Fe5ZnN2 (Cmmm) / r²SCAN / crystal density: 7.37 g/cm^3 / energy above the lowest-energy combination of other phases: 55 meV per atom / cohesive energy: 4.33 eV/atom / D(E_F): 0.32 per eV per atom
monoclinic C3 S3 Sc2 Y4 (C2/c) / r²SCAN / m_e* along a: 0.23 m_e / electron effective mass along b: 0.25 m_e / out-of-plane (⊥ ab) electron effective mass m*: 0.72 m_e
Pb(N3)Br (Pnma) / r²SCAN / c-axis hole effective mass: 0.69 m_e / m_h* along a: 0.82 m_e / hole effective mass along b: 1.5 m_e
orthorhombic ordered In₀.₂₅Ga₀.₇₅ (Cmcm) / r²SCAN / imaginary part of the dielectric constant due to interband transitions at 3 eV: 8.0 / imaginary part of the dielectric constant due to interband transitions at 5 eV: 1.5
triclinic calcium cobalt oxide CaCoO₃ (P-1) / r2SCAN+U / maximum integrated spin magnetization within an atomic sphere: 0.95 μ_B
orthorhombic sodium silver magnesium fluoride NaAgMgF₄ (Imma) / r²SCAN / m_h* along a: 6.8 m_e / c-axis hole effective mass: 20 m_e / hole effective mass along b: 41 m_e
rhombohedral titanium vanadium molybdenum oxide TiVMo₂O₆ (R3) / GGA-PBEsol (remark: doubtful: it relaxed to a cell whose proportions differ from the given one's by over 8%) / magnetic moment per atom: 0.09 μ_B/atom
tetragonal As2 Cu1 Ga3 Te2 (P-4m2) / Boltzmann equation in r2SCAN+rVV10 / r2SCAN BTE coherent share of κ_lat at room temperature: 0.48 % / ratio of largest to smallest principal lattice thermal conductivity at room temperature from the phonon Boltzmann equation at the r²SCAN level: 1.58 / κ_lat along the lowest-conductivity axis (T = 300 K, BTE, r²SCAN): 9.88 W/(m K) / mode-averaged phonon linewidth normalized by frequency at room temperature in r2SCAN with van der Waals corrections: 0.7 % / BTE-calculated mean phonon thermal conductivity κ_ph at room temperature using the r²SCAN functional: 13.74 W/(m K)
C7H7CeN2O8 (P-1) / HSE / calculated minimum direct energy gap: 2.26 eV
rhombohedral magnesium molybdenum oxide Mg₃MoO₆ (R-3) / r²SCAN / calculated band gap: 2.81 eV
rutile TiO₂, diffusion of the La_Ti-V_Ti complex, -5 charge state / HSE (remark: The guest and the vacancy have formal charges of one sign, so they may repel, and be kept together only by the definition; this method missed its lab check) / barrier to long-range migration in 3D: 1.98 eV
orthorhombic ruthenium carbide RuC₂ (Immm) / PBEsol+DMFT / highest long-lived on-site d-electron moment in the paramagnetic (PM) phase: 0.050 μ_B / largest instantaneous d-shell moment m_inst: 1.419 μ_B / m*/m_band: 1.075
orthorhombic Ti₄Pd₃Pt intermetallic (Pmmm) / r²SCAN / Ti 3d contribution to N(E_F) in states per eV per Ti atom: 1.68 / Pd 4d contribution to N(E_F) in states per eV per Pd atom: 0.33 / Pt 5d contribution to N(E_F) in states per eV per Pt atom: 0.31
triclinic potassium zinc fluoride K₃ZnF₆ (P-1) / HSE / average volume per atom: 16.8 Å³/atom
tetragonal zirconium niobium oxide ZrNb₂O (P4/nmm) / r²SCAN / E_f: -1.35 eV/atom
rhombohedral barium silver nitride Ba₂AgN (R3m) / GGA-PBEsol / Hill-averaged shear modulus G_H: 13.38 GPa / Young's modulus (Voigt–Reuss–Hill average): 35.48 GPa / elastic constant C11: 45.68 GPa / elastic constant C12: 29.46 GPa / elastic constant C13: 22.09 GPa
monoclinic Ca₃Rh₂Bi₄ intermetallic (C2/m) / r2SCAN+rVV10 / plasma frequency: 2.59 eV / Fermi-surface rms average of v_F: 3.98 ×10⁵ m/s / ρ_0λ product: 31.1 ×10⁻¹⁶ Ω m² / plasma frequency along the direction where it is lowest: 1.65 eV / maximum Drude plasma frequency: 3.43 eV / ρλ along the most favorable axis: 18.1 ×10⁻¹⁶ Ω m²
tetragonal BaAg₆Sn₂ intermetallic (P4/mmm) / r²SCAN / interband ε_2 averaged over 800–2500 nm: 32
orthorhombic potassium silver fluoride KAgF₃ (Pnma) / r²SCAN / Bader partial charge averaged over K sites: 0.91 e / Bader partial charge averaged over Ag sites: 1.24 e / Bader partial charge averaged over F sites: -0.71 e
Eu2W3O12 (C2/c), (001) surface, ending in O over WO / r²SCAN / calculated band gap at the surface: 0.50 eV
tetragonal titanium germanide TiGe₂ (I4/mmm) / LDA / lowest optical-branch frequency at the BZ center (negative for an imaginary mode): 138.8 cm^-1
HfS₂/PtSeS bilayer / r2SCAN+rVV10 with HSE06 band edges (remark: this method failed a lab check: barrier for holes) / barrier height for holes going from PtSeS to HfS₂: 0.153 eV
monoclinic La15 O16 S8 Se4 Tc1 (Pm) / HSE / calculated band gap: 2.45 eV
orthorhombic In1 Sb1 Se3 (Cmc2₁) / LDA / average volume per atom: 25.5 Å³/atom
filled skutterudite PrFe₄As₁₂ / r²SCAN / E_f: -0.30 eV/atom
β-BeO, point defect V_Be / r2SCAN with HSE06 band edges / unpaired electron count at charge -1: 1 / unpaired electron count at charge -2: 0.00
Sc4PS2 (Cmcm) / r²SCAN / elastic constant C11: 180 GPa / elastic constant C12: 68.5 GPa / elastic constant C13: 62.5 GPa / elastic constant C22: 159 GPa / elastic constant C23: 74.5 GPa / elastic constant C33: 157 GPa
monoclinic titanium selenide Ti₂Se (C2/m) / r²SCAN / K_0: 82 GPa
tetragonal LaHf₂Ir₂ intermetallic (I4/mmm) / r²SCAN / 5d-projected electron count per Ir site in the occupied bands: 7.9 / band center ε_5d − E_F of occupied Ir states: -3.12 eV
orthorhombic VFe₄Ni₃ intermetallic (Immm) / r²SCAN / 3d-projected electron count per V site in the occupied bands: 4.0 / band center ε_3d − E_F of occupied V states: -2.50 eV / 3d-projected electron count per Fe site in the occupied bands: 6.7 / band center ε_3d − E_F of occupied Fe states: -2.97 eV / 3d-projected electron count per Ni site in the occupied bands: 8.8 / band center ε_3d − E_F of occupied Ni states: -2.42 eV
tetragonal ordered Hf₀.₅Ti₀.₅Al (P4/mmm) / optB88-vdW / lowest optical-branch frequency at the BZ center (negative for an imaginary mode): 196.4 cm^-1
hexagonal HfTa₂ intermetallic (P6₃/mmc), (0001) surface / r²SCAN / surface energy γ: 2.35 J/m2